## Cr<sub>4</sub>GaNiSe<sub>8</sub> in F-43m
DFT-r2SCAN results
average phonon frequency ⟨ω⟩: 180 cm⁻¹
Debye temperature from the first moment of the phonon density of states: 345 K
width of the widest forbidden frequency range between phonon bands: 0 cm⁻¹
E<sub>ZPE</sub>: 33.4 meV/atom
specific heat c<sub>v</sub> at 298 K: 0.336 J/g·K